Calculated properties

Task: estimate the GGA-PBE result for RbCuInN2 (P-4m2).
Answer: volume of the conventional unit cell 101.9 Å³, number of atoms in the cell 5 and volume per atom 20.38 Å³

Q: What does r2SCAN+rVV10 give for TaNbW2C2 (Pm)?
A: The unit cell volume is 78.34 Å³, the number of atoms in the cell is 6 and the volume per atom is 13.06 Å³.

Q: What does rigid-ion Morse (force field) give for Ba2SnZrO6 (P4/mmm)?
A: The volume of the conventional unit cell is 144.1 Å³ and the number of atoms in the cell is 10.

Q: What does B3PW91 give for Cd2Ge2PAs3 (C2)?
A: The unit-cell volume (16 atoms) is 395.3 Å³.

Q: What does GFN1-xTB (tight binding) give for Ti2CN (C2/m)?
A: The unit cell volume is 228.7 Å³ and the number of atoms in the cell is 24.

Task: estimate the r²SCAN result for TiBi2 (Fddd).
Answer: volume of the conventional unit cell (Z = 16) 1166 Å³

Q: What does r²SCAN give for Mg4Al (Immm)?
A: The volume of the unit cell is 211.2 Å³, the number of formula units Z is 2 and the volume per atom is 21.12 Å³.

Q: What does r²SCAN give for Sn3SiGe4 (P-43m)?
A: The cell volume V is 213.6 Å³ and the number of atoms in the cell is 8.

Q: What does GGA-PBE give for AlGaO3 (R-3)?
A: The unit-cell volume (hexagonal axes) is 282.5 Å³, the number of formula units Z is 6 and the volume per atom is 9.416 Å³.

Q: What does r²SCAN give for Pb4ZnS4Te (I4/m)?
A: The volume of the unit cell is 526.7 Å³ and the number of formula units Z is 2.

Q: What does PBE+U give for K2NaVO3 (P42/mnm)?
A: The unit cell volume (28 atoms) is 490.0 Å³.

Task: estimate the GFN1-xTB (tight binding) result for SbB3N4 (Cm).
Answer: cell volume (16 atoms) 148.4 Å³

Q: What does r2SCAN+rVV10 give for V2MoTiN4 (P-6m2)?
A: The unit cell volume (8 atoms) is 73.55 Å³.

Task: estimate the GGA-PBEsol result for rock-salt TmAs (Fm-3m).
Answer: cell volume V (Z = 4) 186.3 Å³

Task: estimate the MACE-MPA-0 (machine-learned potential) result for rock salt barium sulphide.
Answer: volume of the unit cell 270.0 Å³ and number of atoms in the cell 8

Q: What does r2SCAN+U give for molybdenum dioxide (Pnma)?
A: The unit cell volume (36 atoms) is 428.8 Å³.